Computed values

CoCuBi (F-43m) | WC | volume of the conventional unit cell (12 atoms): 225.1 Å³ | volume per atom: 18.76 Å³
Sn2NP (R-3m) | PET-OMat-S (machine-learned potential) | unit cell volume (hexagonal axes, Z = 3): 215.2 Å³
Ce2PtP2O (C2/m) | DFT (r2SCAN) | volume of the unit cell: 467.5 Å³ | number of formula units Z: 4
Hf2VGe2 (P4/mbm) | mBEEF | unit cell volume (10 atoms): 167.4 Å³
Ba(BF4)2 (C2/m) | DFT (PBE) | cell volume V: 296.8 Å³ | number of atoms in the cell: 22
ordered Cd0.5Hg0.5Te (Pmn2_1) | Stillinger-Weber (force field) | conventional cell volume: 270.7 Å³ | number of atoms in the cell: 8
Cu3AsCl3 (Pm) | DFT (r2SCAN) | unit cell volume: 148.7 Å³ | number of atoms in the cell: 7 | volume per atom: 21.24 Å³
KPrTe2 (R-3m) | r2SCAN+rVV10 | volume of the conventional unit cell (hexagonal axes, Z = 3): 449.0 Å³ | volume per atom: 37.42 Å³
BaSiN2 (Cmce) | DFT (PBEsol) | unit-cell volume: 481.4 Å³ | number of atoms in the cell: 32
Cu2CdSiS2Se2 (Fmm2) | hybrid DFT (HSE06) | unit-cell volume: 671.7 Å³ | number of formula units Z: 4
Zn23Cr7TiSnN32 (Cm) | DFT (r2SCAN) | unit cell volume: 1471 Å³ | number of atoms in the cell: 128 | volume per atom: 11.49 Å³
Cd2HgSeTe2 (Cmc2_1) | Stillinger-Weber (force field) | unit cell volume (Z = 4): 762.8 Å³ | volume per atom: 31.78 Å³
Cd4SeTe3 (Pmm2) | DFT (r2SCAN) | unit cell volume: 268.6 Å³ | number of formula units Z: 1 | volume per atom: 33.58 Å³
CsAuTe (Pmma) | DFT (PBEsol) | unit cell volume: 230.5 Å³ | number of atoms in the cell: 6 | volume per atom: 38.42 Å³
LuInO3 (R-3c) | DFT (r2SCAN) | unit cell volume (hexagonal axes): 417.8 Å³ | number of atoms in the cell: 30 | volume per atom: 13.93 Å³
Mg2GaAl2 (Cmmm) | DFT (r2SCAN) | volume of the conventional unit cell (Z = 2): 184.5 Å³